Task: estimate the r2SCAN result for NiPt6Al2 (#69).
Answer: unit-cell volume (36 atoms) 512.6 Å³ and volume per atom 14.24 Å³

Task: estimate the optB88-vdW result for B2 TiCo.
Answer: volume of the conventional unit cell 26.20 Å³ and number of formula units Z 1

Q: What does PBE+D3(BJ) give for Ge2CO2 (#119)?
A: The unit cell volume is 121.6 Å³ and the number of atoms in the cell is 10.

Q: What does r²SCAN+U give for SrLaAlVO6 (#119)?
A: The cell volume V (20 atoms) is 223.6 Å³ and the volume per atom is 11.18 Å³.